According to r²SCAN+rVV10, monoclinic InPbCaCl5 (C2/c) has a mean Bader charge (Ca) of 1.60 e, a mean Bader charge (Pb) of 1.31 e, a mean Bader charge (In) of 0.82 e and a mean Bader charge (Cl) of -0.75 e.

According to r²SCAN+rVV10, monoclinic ScAuRbTe3 (P2_1/m) has a mean Bader charge (Rb) of 0.79 e, a mean Bader charge (Au) of -0.29 e, a mean Bader charge (Sc) of 1.68 e and a mean Bader charge (Te) of -0.73 e.

According to DFT (r2SCAN), tetragonal MgLa3 (I4/mmm) has a mean Bader charge (La) of 0.15 e and a mean Bader charge (Mg) of -0.46 e.

According to r²SCAN+rVV10, BaCuBi2 (Cmcm) has a mean Bader charge (Ba) of 1.27 e, a mean Bader charge (Cu) of -0.15 e and a mean Bader charge (Bi) of -0.56 e.

At the DFT (r2SCAN) level, monoclinic Au3Ag4Mn (C2/m) shows a mean Bader charge (Mn) of 0.81 e, a mean Bader charge (Ag) of 0.03 e and a mean Bader charge (Au) of -0.32 e.

At the DFT (r2SCAN) level, monoclinic Mn2NiAg2S6 (C2/m) shows a mean Bader charge (Ag) of 0.40 e, a mean Bader charge (Ni) of 0.86 e, a mean Bader charge (Mn) of 1.35 e and a mean Bader charge (S) of -0.73 e.

At the DFT (r2SCAN) level, C-type Lu2Si2O7 shows a mean Bader charge (Lu) of 2.27 e, a mean Bader charge (Si) of 3.33 e and a mean Bader charge (O) of -1.60 e.

At the DFT (r2SCAN) level, orthorhombic GaTaZr (Fmmm) shows a mean Bader charge (Zr) of 1.16 e, a mean Bader charge (Ta) of 0.14 e and a mean Bader charge (Ga) of -1.30 e.

At the DFT (r2SCAN) level, monoclinic Li2B12H12 (P2_1/c) shows a mean Bader charge (Li) of 0.91 e, a mean Bader charge (B) of 0.50 e and a mean Bader charge (H) of -0.65 e.

According to r²SCAN+rVV10, monoclinic Bi2Cd (C2/m) has a mean Bader charge (Cd) of 0.13 e and a mean Bader charge (Bi) of -0.07 e.

According to DFT (r2SCAN), tetragonal AlCoCuSe4 (P4_122) has a mean Bader charge (Cu) of 0.48 e, a mean Bader charge (Co) of 0.61 e, a mean Bader charge (Al) of 2.22 e and a mean Bader charge (Se) of -0.83 e.